Computed values

1. Pm-3m TiRu(110)/I-42d CuInTe2(110) stack: r2SCAN+rVV10 (remark: this method failed a lab check: work of separation) W_sep 2.10 J/m^2
2. Pm-3m ScPd3(110) on F-43m ZnS(110): r2SCAN+rVV10 (remark: this method failed a lab check: work of separation) W_sep 2.06 J/m^2
3. Fm-3m CaSe(100)/P213 RuSi(100) stack: r2SCAN+rVV10 W_sep 1.09 J/m^2, d_min (film–substrate) 2.64 Å, interface dipole -1.04 eV
4. Im-3m Mo(100)/P42/nmc ZrO2(001) stack, fit 2: r2SCAN+rVV10 (remark: this method failed a lab check: work of separation) W_sep 2.39 J/m^2
5. I41/amd Mo2N(100)/Pnma SrHfO3(010) stack, fit 3: r2SCAN+rVV10 (remark: this method failed a lab check: work of separation) W_sep 2.48 J/m^2
6. CuPd(110) on top of V-terminated VB2(0001) (aluminium diboride type): r2SCAN+rVV10 W_sep 4.56 J/m^2, metal–substrate work of adhesion Wa (not exceeding 2σ_metal) 3.90 J/m^2, Young's contact angle 0 deg, equilibrium interfacial distance d0 2.08 Å
7. R-3m CaCN2(11-20)/P4mm BaTiO3(110) stack: r2SCAN+rVV10 W_sep 1.29 J/m^2, d_min (film–substrate) 2.14 Å, interface dipole -0.65 eV
8. Im-3m Ta(110)/Cmce CoGe2(201) stack: r2SCAN+rVV10 W_sep 4.14 J/m^2, d_min (film–substrate) 2.48 Å, contact potential difference Φ(Ta) − Φ(CoGe2) 0.27 eV